DFT results

formula	symmetry	method	result
HfTiSbAs	P-6m2	r2SCAN	conventional cell volume 163.3 Å³; number of formula units Z 2; volume per atom 20.41 Å³
tetragonal LaC2	I4/mmm	vdW-DF-cx	conventional cell volume 99.42 Å³; number of formula units Z 2; volume per atom 16.57 Å³
monoclinic Ge1 Nb1 Si5 Ti2	C2, No. 5	PBEsol	conventional cell volume 256.9 Å³; number of formula units Z 2
monoclinic Al1 Cr1 Fe1 Sc1 Te6	Cm, No. 8	r2SCAN+rVV10	conventional cell volume (20 atoms) 578.2 Å³
tetragonal Au1 Ca1 Ge1 Zn2	I4mm, No. 107	PET-OMat-S (machine-learned potential)	conventional cell volume (Z = 2) 199.2 Å³
WNbC	P-3m1	r2SCAN	conventional cell volume (Z = 2) 79.45 Å³
monoclinic Cl2 Se2 U1	C2/m, No. 12	r2SCAN+rVV10	conventional cell volume (20 atoms) 560.2 Å³
Heusler MnCo2Si	-	LDA	conventional cell volume (16 atoms) 168.1 Å³
Be4Se3O	P-43m	PBEsol	conventional cell volume 111.5 Å³; number of atoms in the cell 8
VW2C2N	Amm2	HISS	conventional cell volume (Z = 2) 114.7 Å³
orthorhombic S3 Se1 Sn2	Pmc2_1, No. 26	PBE+D3(BJ)	conventional cell volume 281.3 Å³; number of formula units Z 2
trigonal Ag1 Au2 In1 Sb1	P3m1, No. 156	r2SCAN+SOC	conventional cell volume (Z = 1) 111.9 Å³; volume per atom 22.37 Å³
monoclinic Cu1 La1 S2	P2_1/c, No. 14	r2SCAN	conventional cell volume (Z = 4) 331.7 Å³
monoclinic S3 Zr1	P2_1/m, No. 11	MS2	conventional cell volume 174.9 Å³; number of formula units Z 2; volume per atom 21.86 Å³
cubic Br8 Li6 Pd1	Fm-3m, No. 225	r2SCAN	conventional cell volume (60 atoms) 1316 Å³
VSi2	Fddd	HSE06	conventional cell volume 297.7 Å³; number of atoms in the cell 24
chalcopyrite CuAlSe2	-	PET-OMat-S (machine-learned potential)	conventional cell volume (16 atoms) 354.6 Å³
C16H8Cl3Cu2N4S4Se4	P-1	r2SCAN+rVV10	conventional cell volume (41 atoms) 583.8 Å³
Mg6PbO8	Fm-3m	r2SCAN	conventional cell volume 636.1 Å³; number of formula units Z 4
YNiAl2	Cmcm	r2SCAN	conventional cell volume 283.7 Å³; number of formula units Z 4
monoclinic Ag16 S24 Sn7 Te8 V1 Zn8	Cm, No. 8	r2SCAN+rVV10	conventional cell volume (128 atoms) 3095 Å³; volume per atom 24.18 Å³
trigonal Cd1 Mg1 S2	P3m1, No. 156	RPBE	conventional cell volume 102.6 Å³; number of atoms in the cell 4
triclinic Cu12 O37 Si12	P1, No. 1	r2SCAN+U	conventional cell volume 936.4 Å³; number of formula units Z 1
Sr2MgH6	P-3m1	PBEsol	conventional cell volume (Z = 1) 105.2 Å³
Si8BC6N	P21/m	r2SCAN	conventional cell volume (Z = 2) 338.9 Å³
BeCd3Te4	Amm2	PBEsol	conventional cell volume 493.7 Å³; number of formula units Z 2
Ba2Pt2Cu	Immm	r2SCAN	conventional cell volume (Z = 2) 251.1 Å³; volume per atom 25.11 Å³
orthorhombic Al2 As1 O8 Sb1	Cmmm, No. 65	HSE06	conventional cell volume (Z = 2) 228.2 Å³
rhombohedral Cu1 W1	R-3m, No. 166	PBEsol	conventional cell volume (hexagonal axes) 83.28 Å³; number of formula units Z 3; volume per atom 13.88 Å³
cubic Al2 Rh1	Fm-3m, No. 225	PBEsol	conventional cell volume 197.0 Å³; number of formula units Z 4; volume per atom 16.42 Å³
orthorhombic Ge1 Pb2 Se1 Te2	Imm2, No. 44	PBEsol	conventional cell volume 350.9 Å³; number of formula units Z 2
CaH2F4	Fddd	PBEsol	conventional cell volume (56 atoms) 590.9 Å³